With r2SCAN meta-GGA, we obtain for the Li-vacancy pair (Li_Mg–Vac_O) in periclase (magnesia) a binding energy Eb for Li_Mg[-1] + Vac_O[+2] -> (Li_Mg–Vac_O)[+1] (energy cost of separating the pair) of 1.41 eV, a binding energy Eb for Li_Mg[-1] + Vac_O[+1] -> (Li_Mg–Vac_O)[0] (energy cost of separating the pair) of 0.73 eV and a binding energy Eb for Li_Mg[-1] + Vac_O[0] -> (Li_Mg–Vac_O)[-1] (energy cost of separating the pair) of 0.04 eV.
With r²SCAN + SOC, we obtain for electrons in orthorhombic Sr2Ge (Pnma) (remark: The undoped crystal's own electrons and holes change the coefficient by 10 μV/K or more up to 10¹⁹ per cm³ at 900 K, and the second set's often at heavier doping and lower temperature too. Those values hang on the gap, and on giving electrons and holes the same relaxation time. r2SCAN usually makes a gap too narrow) a thermoelectric power (TEP) at 300 K with doping of 1e+18 per cubic centimetre of -355 μV/K, a thermoelectric power (TEP) at 300 K with doping of 1e+19 per cubic centimetre of -171 μV/K and a thermoelectric power (TEP) at 300 K with doping of 1e+20 per cubic centimetre of -52 μV/K.
Calculations on B2Rh3Sc (P6/mmm, no. 191) with PBEsol+SOC yield a density of electronic states g(E) within roughly 0.2 eV on either side of the Fermi level of 0.467 states/eV per atom.
Calculations on Bi2InO4F (C2/m) with r2SCAN meta-GGA yield a mean atomic volume of 14.1 Å³ per atom.
Calculations on lanthanum gallate (LaGaO3) (Imma, no. 74) with r2SCAN meta-GGA (remark: has imaginary modes) yield a most negative vibrational frequency of the lattice of -47 cm-1 and a frequency of the highest phonon mode of 718 cm-1.
With HSE06 hybrid DFT, we obtain for Ca3IrO6 (R-3, no. 148) a calculated band gap of 2.25 eV.
Calculations on Fe3Nb2Pt3 (Pmmm, no. 47) with MGGAC yield a calculated band gap of 0.00 eV.
Calculations on GeMoSi (P4/nmm, no. 129) with r2SCAN meta-GGA yield a Ge quadrupolar coupling magnitude of 12.8 MHz, a highest zero-field quadrupole resonance frequency of the Ge nuclei of 2.13 MHz, a principal component of the electric field gradient at the silicon site of -4.25 ×10²¹ V/m² and an EFG asymmetry parameter η at the Si site of 0.00.
Calculations on a (110) slab of nickel disilicide (NiSi2) (Fm-3m, no. 225) (no spin) with DFT (PBEsol) yield a surface energy per unit area of 1.33 J m⁻².
With r²SCAN + SOC, we obtain for positive charge carriers (holes) in BeCu2GeS4 (I-42m, no. 121) (remark: The undoped crystal's own electrons and holes change the coefficient by 10 μV/K or more up to 10¹⁸ per cm³ at 600 K and up to 10¹⁹ at 900 K, and the second set's often at heavier doping and lower temperature too. Those values, of which some even have their sign reversed, hang on the gap, and on giving electrons and holes the same relaxation time. r2SCAN usually makes a gap too narrow. HSE06 gives these bands a gap of 1.53 eV) a thermoelectric power (TEP) at 900 K with doping of 1e+18 per cubic centimetre of -39 μV/K, a thermoelectric power (TEP) at 900 K with doping of 1e+19 per cubic centimetre of 408 μV/K, a thermoelectric power (TEP) at 900 K with doping of 1e+20 per cubic centimetre of 328 μV/K and a thermoelectric power (TEP) at 900 K with doping of 1e+21 per cubic centimetre of 164 μV/K.
Calculations on La3MgIn (C2/m) with r2SCAN meta-GGA yield a La 5d orbital occupancy per atom of 2.4, a mean energy of the filled lanthanum 5d states measured from the Fermi level of -1.10 eV, a La 4f orbital occupancy per atom of 0.1, a mean energy of the filled lanthanum 4f states measured from the Fermi level of -0.71 eV, an In 5s orbital occupancy per atom of 1.2 and a mean energy of the filled indium 5s states measured from the Fermi level of -5.47 eV.
Calculations on cubic cesium zirconium iodide with r²SCAN+rVV10 yield a Cs 5p orbital occupancy per atom of 6.0, an occupied Cs 5p band center relative to the valence band maximum of -7.50 eV, a Zr 4d orbital occupancy per atom of 2.6, an I 5p orbital occupancy per atom of 5.4 and an occupied I 5p band center relative to the valence band maximum of -1.48 eV.
With r2SCAN meta-GGA, we obtain for a (11-1) slab of barium tetrafluoroborate (Ba(BF4)2) (C2/m, no. 12) (2 F termination above F) a surface energy per unit area of 0.22 J m⁻².
Calculations on K2AgAuS2 (P-6m2) with MACE-MPA-0 (machine-learned potential) yield a lowest zone-center optical phonon frequency (negative if imaginary) of 41.78 cm-1.
Calculations on Mn2S4V (C2/m, no. 12) with r²SCAN+rVV10 yield a mean atomic volume of 17.4 Å³ per atom.
Calculations on AlGaY2 (P2_1/m, no. 11) with r2SCAN meta-GGA yield a slope of ln(magnetic moment) vs. ln(volume) of -0.44 and a B of 68.0 GPa.